formula	space group	case	functional	lattice thermal conductivity along the most conductive direction at 300 K (r2SCAN) [W m⁻¹ K⁻¹]	lattice contribution to the thermal conductivity at 300 K (directional average, single isotope per element, r2SCAN + BTE) [W m⁻¹ K⁻¹]	four-phonon scattering rate of heat-carrying phonons normalized to their total rate at 300 K (Boltzmann equation, r2SCAN functional) [%]	phonon mean free path at which the normalized cumulative κL reaches 0.5 (BTE with r2SCAN, T = 300 K) [nm]	BTE-calculated LTC along the a axis at 300 K using r2SCAN [W m⁻¹ K⁻¹]	lattice thermal conductivity along the b axis at 300 K (BTE, r2SCAN) [W m⁻¹ K⁻¹]
Ca2Pb3Si3O11	P-6	temperature: 300	DFT (r2SCAN)	0.84	0.69	24.2	9.1	0.61	0.61